First-principles data

When C2H6N4O4PRb (space group Fdd2) (at 300 K) is calculated with r2SCAN+rVV10, the phonon frequency at which cumulative κ_lat reaches 50% of the total is 43 1/cm.

We ran r2SCAN on chernovite-(Y) (YAsO4) (calculated at 600 K) and found that its phonon frequency at which cumulative κ_lat reaches 50% of the total is 83 1/cm and its phonon frequency at which cumulative κ_lat reaches 90% of the total is 220 1/cm.

We ran r2SCAN+U on SrCo3(PO4)3 (space group Imma) (at 300 K) and found that its phonon frequency at which cumulative κ_lat reaches 50% of the total is 59 1/cm and its phonon frequency at which cumulative κ_lat reaches 90% of the total is 183 1/cm.

When triclinic Fe2InSnO6 (space group No. 1) (calculated at 600 K) is calculated with r2SCAN+U, the phonon frequency at which cumulative κ_lat reaches 50% of the total is 63 1/cm and the phonon frequency at which cumulative κ_lat reaches 90% of the total is 169 1/cm.

We ran r2SCAN+U on rhombohedral Zn2FeAl3O8 (space group No. 166) (calculated at 300 K) and found that its phonon frequency at which cumulative κ_lat reaches 50% of the total is 90 1/cm and its phonon frequency at which cumulative κ_lat reaches 90% of the total is 256 1/cm.

When orthorhombic Sr2MgBiSb (space group No. 36) (calculated at 300 K) is calculated with r2SCAN+rVV10, the phonon frequency at which cumulative κ_lat reaches 50% of the total is 32 1/cm and the phonon frequency at which cumulative κ_lat reaches 90% of the total is 82 1/cm.

We ran r2SCAN on orthorhombic Zr3O3N2 (space group No. 63) (calculated at 300 K) and found that its phonon frequency at which cumulative κ_lat reaches 50% of the total is 70 1/cm and its phonon frequency at which cumulative κ_lat reaches 90% of the total is 211 1/cm.

We ran r2SCAN on β-VO(PO4) (space group Pnma) (at 600 K) and found that its phonon frequency at which cumulative κ_lat reaches 50% of the total is 77 1/cm and its phonon frequency at which cumulative κ_lat reaches 90% of the total is 413 1/cm.

When triclinic MgGe2O5 (space group No. 2) (calculated at 300 K) is calculated with r2SCAN, the phonon frequency at which cumulative κ_lat reaches 50% of the total is 88 1/cm and the phonon frequency at which cumulative κ_lat reaches 90% of the total is 251 1/cm.

We ran r2SCAN on tetragonal BaNd2CoS5 (space group No. 140) (calculated at 600 K) and found that its phonon frequency at which cumulative κ_lat reaches 50% of the total is 41 1/cm and its phonon frequency at which cumulative κ_lat reaches 90% of the total is 136 1/cm.

We ran r2SCAN+rVV10 on monoclinic MgGaAlTe2Se2 (space group No. 5) (calculated at 300 K) and found that its phonon frequency at which cumulative κ_lat reaches 50% of the total is 36 1/cm and its phonon frequency at which cumulative κ_lat reaches 90% of the total is 79 1/cm.

We ran r2SCAN+U on Ba2NiFe10Sn2O22 (space group P-3m1) (at 600 K) and found that its phonon frequency at which cumulative κ_lat reaches 50% of the total is 60 1/cm and its phonon frequency at which cumulative κ_lat reaches 90% of the total is 228 1/cm.

When monoclinic ScAlO3 (space group No. 11) (calculated at 600 K) is calculated with r2SCAN, the phonon frequency at which cumulative κ_lat reaches 50% of the total is 103 1/cm and the phonon frequency at which cumulative κ_lat reaches 90% of the total is 285 1/cm.

When tetragonal spinel CuCr2O4 (calculated at 600 K) is calculated with r2SCAN+U, the phonon frequency at which cumulative κ_lat reaches 50% of the total is 86 1/cm and the phonon frequency at which cumulative κ_lat reaches 90% of the total is 320 1/cm.

When chalcopyrite AgAlSe2 (calculated at 300 K) is calculated with r2SCAN, the phonon frequency at which cumulative κ_lat reaches 50% of the total is 31 1/cm and the phonon frequency at which cumulative κ_lat reaches 90% of the total is 143 1/cm.

We ran r2SCAN+rVV10 on monoclinic BaGdCl5 (space group No. 15) (calculated at 300 K) and found that its phonon frequency at which cumulative κ_lat reaches 50% of the total is 42 1/cm and its phonon frequency at which cumulative κ_lat reaches 90% of the total is 153 1/cm.